crystal  space group  method  result
KCO₂N₅  #14  r2SCAN  electron Frohlich coupling 17.4; hole Frohlich coupling 12.9; mean longitudinal polar phonon 22 meV
pseudowollastonite-type BaGeO3  C2/c  r2SCAN  electron Frohlich coupling 2.75; electron polaron binding 129 meV; electron polaron mass 0.81 m_e; hole Frohlich coupling 13.8; mean longitudinal polar phonon 45 meV
Cu₂MgO₄  #88  r2SCAN  electron Frohlich coupling 1.28; electron polaron binding 50 meV; electron polaron mass 2.6 m_e; hole Frohlich coupling 1.62; hole polaron binding 66 meV; hole polaron mass 4.6 m_e
ordered Sb₂Se₁.₅S₁.₅  #26  r2SCAN+rVV10 and r2SCAN  electron Frohlich coupling 1.20; electron polaron binding 25 meV; mean longitudinal polar phonon 21 meV
YAgMgF₆  #102  r2SCAN  electron Frohlich coupling 4.01; electron polaron binding 201 meV; electron polaron mass 1.6 m_e; hole Frohlich coupling 16.1; mean longitudinal polar phonon 47 meV
lead tetraborate  #31  r2SCAN  electron Frohlich coupling 2.88; electron polaron binding 176 meV; electron polaron mass 1.2 m_e; hole Frohlich coupling 4.87; hole polaron binding 307 meV; hole polaron mass 6.9 m_e
Cs2LiInCl6  R-3m  r2SCAN+rVV10 and r2SCAN  electron Frohlich coupling 4.79; electron polaron binding 136 meV; hole Frohlich coupling 6.67; mean longitudinal polar phonon 26 meV
Sr₂ZnZrS₅  #36  r2SCAN  electron Frohlich coupling 2.35; electron polaron binding 73 meV; electron polaron mass 1.1 m_e; hole Frohlich coupling 2.54; hole polaron binding 80 meV; hole polaron mass 1.5 m_e
indium orthotantalate  #12  r2SCAN  electron Frohlich coupling 2.18; electron polaron binding 162 meV; electron polaron mass 1.1 m_e; hole Frohlich coupling 5.59; mean longitudinal polar phonon 72 meV
C₄H₈ClLiO₂  #19  r2SCAN+rVV10 and r2SCAN  electron Frohlich coupling 3.54; electron polaron binding 123 meV; electron polaron mass 4.0 m_e; mean longitudinal polar phonon 33 meV
ScTiTaO6  P42nm  r2SCAN  electron Frohlich coupling 3.39; electron polaron binding 316 meV; electron polaron mass 5.9 m_e; hole Frohlich coupling 2.95; hole polaron binding 274 meV; hole polaron mass 3.8 m_e
Cu2MgSn3S8  R-3m  r2SCAN  electron Frohlich coupling 0.351; electron polaron binding 11 meV; electron polaron mass 0.15 m_e; mean longitudinal polar phonon 30 meV